{"compound": "HfIrSi5", "space_group": "P4/mmm", "method": "r2SCAN+D3(BJ)+SOC", "unit cell volume (7 atoms) [Å³]": 106.1, "volume per atom [Å³]": 15.15}
{"compound": "GeSi4", "space_group": "C2/m", "method": "PBEsol", "cell volume V [Å³]": 410.5, "number of formula units Z": 4}
{"compound": "Ta10VCr", "space_group": "C2/m", "method": "r2SCAN", "cell volume V [Å³]": 411.8, "number of formula units Z": 2}
{"compound": "ordered Cs0.4K0.6Cl0.2I0.8", "space_group": "Immm", "method": "MACE-MPA-0 (machine-learned potential)", "volume of the unit cell [Å³]": 973.7, "number of atoms in the cell": 20, "volume per atom [Å³]": 48.69}